First-principles data

Calculations on orthorhombic SrN$_6$(001) on a half-Heusler LiAlSi(100) substrate, fit 2 with r2SCAN+rVV10 yield a work of separation of 0.952 J/m², a shortest distance across of 1.81 Å and an interface dipole of 0.169 eV.
With r2SCAN+rVV10, we obtain for K(110) on NaF(001) (rock salt structure) (remark: this method failed a lab check: a work of adhesion's change between two substrates) a work of separation of 0.12 J/m², a work of adhesion (at most twice the metal's surface energy) of 0.12 J/m² and a contact angle of 97 degrees.
Calculations on a film of Ir(001) on ThH2-type Pt$_2$Si(101) with r2SCAN+rVV10 yield a work of separation of 3.72 J/m², a work of adhesion (at most twice the metal's surface energy) of 3.72 J/m², a contact angle of 87 degrees and a spacing of 1.61 Å.
Calculations on t-HfO$_2$(100) on a cubic Y$_2$O$_3$(110) substrate with r2SCAN+rVV10 yield a work of separation of 3.24 J/m², a shortest distance across of 2.08 Å and an interface dipole of 1.26 eV.
Calculations on Im-3m Mo(110) on P-3m1 CaMg2As2(0001), fit 3 with r2SCAN+rVV10 (remark: this method failed a lab check: work of separation) yield a work of separation of 1.71 J/m².
With r2SCAN+rVV10, we obtain for a film of Ni(111) on HfO$_2$(001) (tetragonal zirconia type) (remark: this method failed a lab check: a work of adhesion's change between two substrates) a work of separation of 1.40 J/m², a work of adhesion (at most twice the metal's surface energy) of 1.40 J/m² and a contact angle of 116 degrees.
Calculations on cubic FeNi$_3$(110) on a 1T-PtTe$_2$(0001) substrate with r2SCAN+rVV10 yield a work of separation of 2.12 J/m², a shortest distance across of 2.48 Å and a contact potential of -0.13 eV.
With r2SCAN+rVV10, we obtain for R-3m LiPb(10-11) on Cmcm Pd3S(001) a work of separation of 2.45 J/m² and a shortest distance across of 2.43 Å.
Calculations on trigonal BaMg$_2$P$_2$(10$\bar{1}$1) on a cubic GeTe(100) substrate with r2SCAN+rVV10 yield a work of separation of 0.74 J/m², a shortest distance across of 2.55 Å and an interface dipole of -1.51 eV.
Calculations on wurtzite-derived Zn$_2$PN$_3$(100) on an anosovite-type Ta$_3$N$_5$(110) substrate with r2SCAN+rVV10 yield a work of separation of 1.54 J/m², a shortest distance across of 1.98 Å and an interface dipole of -0.0256 eV.
Calculations on cubic GeTe(111) on a rhombohedral Sb$_2$Te$_3$(0001) substrate with r2SCAN+rVV10 yield a work of separation of 0.477 J/m² and a shortest distance across of 3.14 Å.
With r2SCAN+rVV10, we obtain for rhombohedral B$_6$As(01$\bar{1}$2) on a monoclinic BiVO$_4$(11$\bar{1}$) substrate a work of separation of 2.21 J/m², a shortest distance across of 1.40 Å and an interface dipole of 1.32 eV.
With r2SCAN+rVV10, we obtain for a film of Cu(001) on rutile-type RuO$_2$(110) a work of separation of 2.18 J/m², a work of adhesion (at most twice the metal's surface energy) of 2.18 J/m², a contact angle of 86 degrees and a spacing of 1.36 Å.
Calculations on trigonal GeO$_2$(10$\bar{1}$0) on a cubic ZrO$_2$(110) substrate with r2SCAN+rVV10 yield a work of separation of 2.14 J/m², a shortest distance across of 1.72 Å and an interface dipole of 2.17 eV.
With r2SCAN+rVV10, we obtain for rhombohedral Sb$_2$Te$_2$Se(0001) on a hexagonal WSe$_2$(0001) substrate a work of separation of 0.269 J/m², a shortest distance across of 3.67 Å and an interface dipole of 0.0528 eV.
With r2SCAN+rVV10, we obtain for a film of Au(111) on ZrO$_2$(100) (polar orthorhombic hafnia type) (remark: this method failed a lab check: a work of adhesion's change between two substrates) a work of separation of 0.64 J/m², a work of adhesion (at most twice the metal's surface energy) of 0.64 J/m² and a contact angle of 119 degrees.
Calculations on a film of Rh(001) on ZrO$_2$(001) (baddeleyite type) with r2SCAN+rVV10 (remark: this method failed a lab check: a work of adhesion's change between two substrates) yield a work of separation of 1.78 J/m², a work of adhesion (at most twice the metal's surface energy) of 1.78 J/m² and a contact angle of 115 degrees.
Calculations on F-43m AlP(110) on P213 RuSi(110) with r2SCAN+rVV10 yield a work of separation of 2.10 J/m², a shortest distance across of 2.16 Å and an interface dipole of -0.53 eV.
Calculations on orthorhombic Ni$_2$Si(100) on an orthorhombic PtSi(011) substrate with r2SCAN+rVV10 yield a work of separation of 3.11 J/m², a shortest distance across of 2.20 Å and a contact potential of -0.436 eV.
Calculations on cubic V$_3$Si(110) on a trigonal Si$_3$N$_4$(10$\bar{1}$0) substrate with r2SCAN+rVV10 (remark: this method failed a lab check: work of separation) yield a work of separation of 3.85 J/m².
With r2SCAN+rVV10, we obtain for cubic LuNiSb(100) on a cubic Si(100) substrate, fit 2 a work of separation of 2.25 J/m², a shortest distance across of 2.21 Å and an interface dipole of -1.13 eV.
Calculations on Ni(001) on WO3(001) (monoclinic tungsten trioxide structure) with r2SCAN+rVV10 (remark: this method failed a lab check: a work of adhesion's change between two substrates) yield a work of separation of 1.16 J/m², a work of adhesion (at most twice the metal's surface energy) of 1.16 J/m² and a contact angle of 127 degrees.
With r2SCAN+rVV10, we obtain for the HfNBr homobilayer (parent space group 59) a work of separation of 0.228 J/m², a shear stiffness of 16.3 GPa/nm and a gap between the layers' outermost nuclei of 2.79 Å.
With r2SCAN+rVV10, we obtain for cubic YPd$_3$(111) on an antifluorite Na$_2$O(111) substrate (remark: this method failed a lab check: work of separation) a work of separation of 0.97 J/m².